Simulation summary

| Formula | Space group | Case | Theory | Remark | Result |
|---|---|---|---|---|---|
| LuSe2Br2 | P-1 | - | r2SCAN+rVV10 | - | hole mass (at 12° from c) 2.3 m_e; hole mass (at 16° from a) 5.0 m_e; hole mass (at 4° from the normal to the ac plane) 36 m_e |
| Sr4CuAu3 | Pmm2 | - | r2SCAN | - | plasma frequency 3.97 eV; rms Fermi velocity 5.39 ×10⁵ m/s; resistivity times mean free path 19.2 ×10⁻¹⁶ Ω m²; lowest plasma frequency 3.11 eV; highest plasma frequency 4.73 eV; resistivity times mean free path along best axis 14.6 ×10⁻¹⁶ Ω m² |
| ordered Ga0.25Al0.75As | P-43m | O_As | r2SCAN with HSE06 band edges | - | zero phonon line (hole capture at charge 0) 1.26 eV; relaxation energy (hole capture at charge 0) 0.51 eV; mean phonon energy (hole capture at charge 0) 26 meV; lower bound on the Huang Rhys factor (hole capture at charge 0) 19.5; classical barrier to nonradiative capture (hole capture at charge 0) 0.28 eV; emission peak if radiative (hole capture at charge 0) 0.75 eV |
| In4Bi | C2/m | - | r2SCAN+rVV10 | - | volume 27.6 Å³/atom |
| C20H34N2NiO10 | P-1 | - | r2SCAN+rVV10 | - | field gradient Vzz (N) -8.52 ×10²¹ V/m²; field gradient's asymmetry (N) 0.05; quadrupole coupling size (N) 4.21 MHz; highest NQR line (N) 3.21 MHz; field gradient Vzz (Ni) -5.27 ×10²¹ V/m²; field gradient's asymmetry (Ni) 0.11 |
| CrTiV2O10 | P-4m2 | - | r2SCAN+rVV10 shifted to the HSE06 gap | - | refractive index at long wavelengths 2.33; electronic permittivity 5.44; refractive index at 589 nm 2.49; birefringence at long wavelengths 0.180; birefringence at 589 nm 0.255; onset of direct absorption at 1 per μm 2.86 eV |
| Rb2TlYCl6 | P2_1/c | - | r2SCAN+rVV10 | - | formation energy -2.28 eV/atom |
| Cr7Ge | R-3m | - | r2SCAN | - | density 6.91 g/cm³; energy above competing phases 20 meV/atom; cohesive energy 3.52 eV/atom; states at Fermi level 0.43 per eV per atom |
| TaGe | P2_13 | - | r2SCAN with the coupling to phonons | - | Sommerfeld coefficient γ in r2SCAN 1.87 mJ/(mol K²) |
| SrIn2Ga | Amm2 | - | r2SCAN | - | electrons per atom (filled shells, In 5s) 1.2; band centre from the Fermi level (filled shells, In 5s) -5.66 eV; electrons per atom (filled shells, In 5p) 2.2; band centre from the Fermi level (filled shells, In 5p) -2.94 eV; electrons per atom (filled shells, Ga 4s) 1.3; band centre from the Fermi level (filled shells, Ga 4s) -6.00 eV |
| In2SnO5 | Cmcm | Sb_Sn, in the growth regime where the defect forms most readily | r2SCAN with HSE06 band edges | - | formation energy with Fermi level at valence band top (charge +1) -2.97 eV |
| NbW3Ni4Ge4 | Pm | (001)-plane biaxial strain: +1.5% | HSE03+SOC | - | density of states within about 0.4 eV of the Fermi level 0.327 states/eV per atom |
| face-centered cubic Au(110) deposited on cubic Sc4C3(110) | - | - | r2SCAN+rVV10 | - | shortest distance across 2.15 Å; interface dipole 1.89 eV |
| C5N4 | R3c | - | derived from diffusion Monte Carlo on cohesion (with LDA's fixed nodes) and from the RPA on formation and cohesion (on r2SCAN's orbitals) | - | shortfall of the RPA's cohesive energy 0.29 eV per atom |
| PbTc2O3F6 | P-3m1 | - | r2SCAN | - | formation energy -2.16 eV/atom |
| TaFeAs | Pnma | - | r2SCAN | - | magnetic moment 0.00 μB/atom |
| Li4Pt3O8 | R-3m | - | r2SCAN | - | electrons per atom (filled shells, Pt 5d) 7.7; band centre from the valence band top (filled shells, Pt 5d) -3.97 eV; electrons per atom (filled shells, O 2p) 5.0; band centre from the valence band top (filled shells, O 2p) -3.90 eV |
| Nb3Ru4Sn | Pmma | - | r2SCAN | - | magnetic moment 0.10 μB/atom |
| wurtzite gallium nitride | - | Mn_Ga–F_N | r2SCAN | - | metastable transition level above valence band (0/-1) 2.35 eV |
| Cu2(NH3)4SO4 | P-421c | element: O, hole: whole | r2SCAN, with a whole hole | - | first inflection of the O K edge with a whole hole 535.1 eV; first peak of the O K edge with a whole hole 536.4 eV; cross-section at the first peak of the O K edge with a whole hole 2.225 Mb; tallest peak of the O K edge with a whole hole 536.4 eV |
| Cs2Ni3Te4 | Fmmm | - | r2SCAN+rVV10 | - | mean Bader basin volume (Cs) 37.4 Å³; mean Bader basin volume (Ni) 16.8 Å³; mean Bader basin volume (Te) 37.5 Å³ |
| YAG (YAG) | Ia-3d | Zr_Y | r2SCAN with HSE06 band edges | - | emission width at 300 K (hole capture at charge 0) 0.66 eV |
| strontium oxide | P6_3/mmc | for T = 600 K | r2SCAN | - | lattice thermal conductivity 3.5 W/(m K); isotopically pure lattice thermal conductivity 3.5 W/(m K); lattice thermal conductivity in 100 nm grains 2.9 W/(m K); lattice thermal diffusivity 1.5 mm²/s; isochoric heat capacity 2.35 MJ/(m³ K); heat capacity weighted anharmonic linewidth percent of frequency 6.8 |
| Bi3O2Se3 | I4/mmm | holes | r2SCAN + SOC | The undoped crystal's own electrons and holes change the coefficient by 10 μV/K or more up to 10¹⁹ per cm³ at 300 K, up to 10²⁰ at 600 K and up to 10²⁰ at 900 K, and the second set's often at heavier doping and lower temperature too. Those values, of which some even have their sign reversed, hang on the gap, and on giving electrons and holes the same relaxation time. r2SCAN usually makes a gap too narrow | Seebeck coefficient at 300 K (doping 1e+18 per cm³) -218 μV/K; Seebeck coefficient at 300 K (doping 1e+19 per cm³) 150 μV/K; Seebeck coefficient at 300 K (doping 1e+20 per cm³) 174 μV/K; Seebeck coefficient at 300 K (doping 1e+21 per cm³) 74 μV/K |